DFT results

tetragonal SrCaTi2O6 [I-42m, No. 121] by GGA-PBEsol → unit cell volume 228.3 Å³, number of formula units Z 2
hexagonal In2SeS [P-6m2, No. 187] by rev-vdW-DF2 → unit cell volume 227.1 Å³, number of formula units Z 2
monoclinic Y3CoSn [P21/m, No. 11] by r²SCAN → conventional cell volume 258.2 Å³, number of formula units Z 2
orthorhombic La4SbSe2S [Fmmm, No. 69] by GGA-PBEsol → cell volume 1806 Å³, number of atoms in the cell 64, volume per atom 28.22 Å³
orthorhombic Ge3SiO8 [Pmm2, No. 25] by r²SCAN → unit cell volume 214.8 Å³, number of atoms in the cell 24
monoclinic BaSrSi4 [P2/m, No. 10] by r²SCAN → volume of the unit cell 147.3 Å³, number of formula units Z 1
cadmoselite (CdSe) by PBE+D3(BJ) → cell volume 115.6 Å³, number of formula units Z 2
Na2CeSbTe4 [P2/m] by r2SCAN+rVV10 → conventional cell volume 259.0 Å³, number of atoms in the cell 8